formula, symmetry, case, method, remark, result
antipolar orthorhombic ZrO2, -, -, r2SCAN meta-GGA, -, electron density of states mass 2.1 m_e; effective density of conduction states at 300 K 7.9e+19 per cm³; distance to the next conduction band 0.31 eV; hole mass 2.8 m_e; hole density of states mass 4.0 m_e; effective density of valence states at 300 K 2e+20 per cm³
Sc3IrGaAl2Ge2, "Amm2, No. 38", -, r2SCAN meta-GGA, -, unscreened plasma energy of free electrons 2.79 eV; least unscreened plasma energy over polarisations 2.63 eV; lowest plasmon 16.42 eV; sunlight absorbed by an opaque piece 52 %; daylight through a 10 nm film 21 %; width of hyperbolic range 0.00 eV
UO2(SeO3), P21/m, -, HSE06 hybrid DFT, -, theoretical least direct gap 4.19 eV; theoretical band gap with spin-orbit coupling 3.86 eV; theoretical least direct gap with spin-orbit coupling 3.87 eV
ScNi4Rh, "F-43m, No. 216", -, r2SCAN meta-GGA, -, mean Bader basin volume (Sc) 9.7 Å³; mean Bader basin volume (Ni) 11.9 Å³; mean Bader basin volume (Rh) 17.6 Å³
LiVO2(TeO3), "P2_12_12_1, No. 19", -, r2SCAN meta-GGA, -, mean Bader basin volume (Li) 3.2 Å³; mean Bader basin volume (V) 7.2 Å³; mean Bader basin volume (Te) 17.2 Å³; mean Bader basin volume (O) 14.9 Å³
GaAlB3N5, R3m, at 10 GPa, HSE06 hybrid DFT, -, change in volume -3.284 %
ponomarevite (K4Cu4OCl10), -, -, HSE06 hybrid DFT, -, theoretical band gap 3.02 eV
tetragonal BaPbO3, I4/mcm, +1% biaxial strain in the (100) plane, HSE06 hybrid DFT, -, theoretical band gap 0.38 eV
AgAlSiS4, I-4, -0.5% biaxial strain in the (001) plane, r²SCAN+D4, -, lowest optical phonon at the zone centre (negative if imaginary) 65.80 cm⁻¹; mean electronic relative permittivity 5.023; long-wavelength refractive index (mean over directions) 2.241; birefringence (extraordinary less ordinary index) -0.008
CsAg2Br3, "Immm, No. 71", -, r2SCAN meta-GGA, -, hole mass (harmonic mean over directions) 0.836 m_e
Mg2ScTaO6, "R3, No. 146", -, r2SCAN meta-GGA, -, mean phonon frequency (Mg) 323 cm-1; mean phonon frequency (Sc) 291 cm-1; mean phonon frequency (Ta) 179 cm-1; mean phonon frequency (O) 452 cm-1
TaCrCo, Amm2, -, r2SCAN meta-GGA, -, volume 13.2 Å³ per atom
Rh8SbTe2, "Immm, No. 71", -, r2SCAN meta-GGA, -, interband ε2 (0.5 eV) 55; interband ε2 (0.75 eV) 44; interband ε2 (1 eV) 49; interband ε2 (1.25 eV) 49; interband ε2 (1.5 eV) 45; interband ε2 (2 eV) 31
CuGaTe2, "R3m, No. 160", -, r²SCAN+rVV10, -, vibrational free energy (50 K) 23 meV/atom; vibrational free energy (100 K) 16 meV/atom; vibrational free energy (298 K) -47 meV/atom; vibrational free energy (600 K) -205 meV/atom; vibrational free energy (1000 K) -475 meV/atom
GaBiS3, "P2_1/m, No. 11", -, GGA-PBEsol, -, bulk modulus 41 GPa
KSe2Br4, "P1, No. 1", -, HSE06 hybrid DFT, -, theoretical least direct gap 2.65 eV; theoretical band gap with spin-orbit coupling 2.55 eV
Tc2MnGe, Fm-3m, -, r2SCAN meta-GGA, -, net moment 0.00 μB per atom
(10-17)-oriented Ti4B4CN surface, "R-3m, No. 166", -, r2SCAN meta-GGA, -, surface energy 2.62 J/m²
P-3m1 magnesium antimonide (0001) on C2/m arsenic telluride (001), -, -, r²SCAN+rVV10, -, work of separation 0.56 J/m²; shortest distance across 2.83 Å; interface dipole -1.02 eV
SiO2, "I-42d, No. 122", "Al_Si defect, in the growth that favours it most", r²SCAN with HSE06 band edges, further charges may be stable, formation energy with Fermi level in mid gap 0.79 eV
Ra2ScReO6, Fm-3m, -, HSE06 hybrid DFT, -, theoretical band gap 0.79 eV
ferruccite (NaBF4), Cmcm, "(001) surface, ending in F over NaBF2, from the bulk band edges", r2SCAN meta-GGA, -, surface ionization energy 9.89 eV
Al2VO5, "Cmcm, No. 63", -, r²SCAN+U, -, electron density of states mass 1.6 m_e; effective density of conduction states at 300 K 5.3e+19 per cm³; distance to the next conduction band of its spin 0.05 eV; distance to the conduction bottom of the other spin 0.86 eV; hole mass 3.7 m_e; hole density of states mass 3.1 m_e
Mo2CoB2, "Immm, No. 71", -, r2SCAN meta-GGA, -, volume 10.1 Å³ per atom